Crystal & Symmetry & Functional & Result \\
\hline
CaMg4La & F-43m & DFT-PBEsol & cell volume V (24 atoms) 658.5 Å³ \\
tetragonal LaTi$_2$PdIr & I4mm, no. 107 & vdW-DF-cx & cell volume V (Z = 2) 199.6 Å³ \\
BeHg4STe4 & Imm2 & DFT-PBEsol & cell volume V 593.8 Å³; number of formula units Z 2; volume per atom 29.69 Å³ \\
cubic Ti$_4$N & Pm-3m, no. 221 & PET-MAD-S 1.6 (machine-learned potential) & cell volume V (5 atoms) 72.46 Å³; volume per atom 14.49 Å³ \\
orthorhombic YZrRh$_2$ & Amm2, no. 38 & DFT-r2SCAN & cell volume V (8 atoms) 153.7 Å³ \\
α-BeCl$_2$ & - & DFT-HSE06 & cell volume V 353.3 Å³; number of formula units Z 4; volume per atom 29.44 Å³ \\
rhombohedral Cs$_3$K$_2$AuSb$_2$ & R-3m, no. 166 & DFT-r2SCAN & cell volume V (hexagonal axes) 992.9 Å³; number of atoms in the cell 24 \\
cubic W$_3$Ge & Pm-3n, no. 223 & LAK & cell volume V (Z = 2) 124.0 Å³ \\
monoclinic Mg$_6$Se$_4$TeS & Cm, no. 8 & PET-OMat-S (machine-learned potential) & cell volume V (24 atoms) 658.0 Å³ \\
hexagonal HfPtGa & P-6m2, no. 187 & DFT-r2SCAN & cell volume V 51.11 Å³; number of formula units Z 1 \\
orthorhombic Y$_6$Ru$_2$Ga & Immm, no. 71 & DFT-r2SCAN & cell volume V 911.9 Å³; number of formula units Z 4; volume per atom 25.33 Å³ \\
TiVGe2Si2 & F222 & DFT-PBEsol & cell volume V 334.9 Å³; number of atoms in the cell 24 \\
cubic ScNi$_4$Ag & F-43m, no. 216 & DFT-r2SCAN & cell volume V 310.6 Å³; number of atoms in the cell 24 \\
trigonal Al$_4$N$_3$P & P3m1, no. 156 & DFT (LDA) & cell volume V 97.68 Å³; number of atoms in the cell 8 \\
tetragonal Pb$_2$HfTiO$_6$ & P4mm, no. 99 & MACE-MPA-0 (machine-learned potential) & cell volume V 139.7 Å³; number of atoms in the cell 10 \\
trigonal Cs$_2$NbVBr$_6$ & P-3m1, no. 164 & r2SCAN+U & cell volume V 328.1 Å³; number of formula units Z 1 \\